{"compound": "Eu3Pd4Cd8", "space_group": "Fm-3m", "method": "PBE+U", "remark": "another spin order may be lower", "total spin moment per formula unit [μB]": 21.9}
{"compound": "Sb2Sr2CaFe2O8", "space_group": "#139", "method": "LDA+U", "remark": "another spin order may be lower", "magnetic moment [μB per formula unit]": 7.49}
{"compound": "La3CoCu", "space_group": "#2", "method": "r²SCAN", "magnetic moment [μB/formula unit]": 0.00}
{"compound": "ErRu2GaC", "space_group": "Cmcm", "method": "HSE12s", "remark": "another spin order may be lower", "magnetic moment [μB/formula unit]": 3.95}
{"compound": "SrCaNi4F12", "space_group": "#12", "method": "PBEsol+U", "remark": "another spin order may be lower", "net magnetic moment [μB per formula unit]": 8.00}
{"compound": "Rb2MoBr5Cl", "space_group": "#42", "method": "r²SCAN+U+rVV10", "total magnetic moment per formula unit [μB]": 0.00}
{"compound": "LiSi3CN3", "space_group": "#36", "method": "HSE06", "magnetic moment [μB per formula unit]": 0.00}
{"compound": "SrCuMnGe2", "space_group": "#119", "method": "r²SCAN", "remark": "other calculations of this phase find no net moment", "total magnetic moment per formula unit [μB]": 3.99}
{"compound": "ZrCrB4", "space_group": "Cmmm", "method": "PBEsol", "net magnetic moment [μB/formula unit]": 0.00}
{"compound": "Mn2Ta2CSi2", "space_group": "#139", "method": "LDA", "remark": "another spin order may be lower", "magnetic moment per formula unit [μB]": 0.89}
{"compound": "CoAl2SeO8", "space_group": "Cmmm", "method": "HSE06", "remark": "another spin order may be lower", "total spin moment [μB per formula unit]": 1.00}
{"compound": "Zn16Sn16As8P23N", "space_group": "P2", "method": "r²SCANh", "total magnetic moment [μB/formula unit]": 0.00}
{"compound": "Ag5Mg3F12", "space_group": "P-62m", "method": "r²SCAN", "net magnetisation [μB per formula unit]": 0.96}
{"compound": "Ba3SrCu2Si4O14", "space_group": "Cm", "method": "HSE06", "remark": "another spin order may be lower", "magnetic moment per formula unit [μB]": 2.00}
{"compound": "Al16Sb15Te", "space_group": "#217", "method": "r²SCAN", "magnetic moment [μB/formula unit]": 0.00}
{"compound": "Li7MgMn6S7Br7", "space_group": "#143", "method": "r²SCAN+U+rVV10", "net magnetic moment [μB per formula unit]": 0.00}